crystal & symmetry & functional & remark & result \\
\hline
LiCuPa$_2$Se$_6$ & P1, No. 1 & r2SCAN+rVV10 & - & energy above the convex hull 91 meV per atom; energy of cohesion 4.79 eV per atom; theoretical density 6.42 g cm⁻³; formation energy with SOC -1.232 eV per atom \\
CsCaPmBr$_6$ & P-31c, No. 163 & r2SCAN+rVV10 & 4f levels left out & energy above the convex hull 47 meV per atom; theoretical density 3.62 g cm⁻³ \\